We ran a photovoltaic cell's simulation (drift-diffusion, with G0W0's gap and AMSET on r2SCAN's bands) on Sr2Sn (Pnma) (light: 638, lifetime: 1, gap: G0W0, bands: semilocal) and found that its monochromatic cell efficiency η at 638 nm is 13.5 %, its open-circuit voltage under 638 nm laser illumination is 0.38 V, its short-circuit current density J_sc normalized to laser irradiance at 638 nm is 515 mA/W and its fill factor under 638 nm laser illumination is 68 %. We ran r²SCAN on Er2AlTe (Cmcm) (remark: 4f moments left out) and found that its net magnetization is 0.00 μB per atom.